Computed values

| Compound | Space group | System | Method | High-frequency dielectric constant used as input to AMSET |
|---|---|---|---|---|
| Na2Te4O9 | P-1 | - | perturbation theory (r2SCAN) | 3.9 |
| GeP2 | Pbam | temperature: 300, bands: hse06, carriers: holes, doping: 19 | perturbation theory (r2SCAN) | 8.7 |
| Mg2GeO4 | Imma | temperature: 300, bands: hse06, carriers: electrons, doping: 19 | perturbation theory (r2SCAN) | 3.2 |